Simulation summary

* Ga3Bi3Te4Se2 (P-1, no. 2): HSE06 (remark: doubtful: it includes the strain energy of another functional's geometry) mixing energy relative to GaBiTe2 and GaBiSe2 in the R-3m structure 8.082 meV per atom